Simulation summary

formula & space group & system & expt. & theory & result \\
\hline
Al$_4$GeO$_8$ & C2/m & - & - & r2SCAN meta-GGA & gap slope with pressure 48.1 meV/GPa; calculated gap slope with log volume -8.89 eV; calculated least direct gap slope with log volume -8.96 eV; hydrostatic bulk modulus 185 GPa \\
PRhV & P$\bar{6}$2m & - & - & r2SCAN + SOC & magnetic anisotropy constant 0.22 MJ/m³; magnetic anisotropy energy 0.055 meV per magnetic atom \\
Ge$_2$O$_8$ScTa & I$\bar{4}$m2 & - & - & r2SCAN meta-GGA & shear modulus 94.5 GPa; Young's modulus 248 GPa; Poisson ratio 0.31; density 6.18 g/cm³; hydrostatic bulk modulus 219 GPa; universal anisotropy index 0.97 \\
cristobalite silica(001) surface & P4$_1$2$_1$2 & top layer O, then Si & SiO2 (phase not stated): mean surface energy = 0.307 J/m² (silica) & r2SCAN meta-GGA & surface energy 2.3 J/m2 \\